Crystal; Symmetry; Method; Result
zirconium germanate; Cmmm; GGA-PBEsol; cell volume V (Z = 2) 133.3 Å³
CeCoO3; Cmcm; r2SCAN+U; "cell volume V 232.4 Å³; number of formula units Z 4"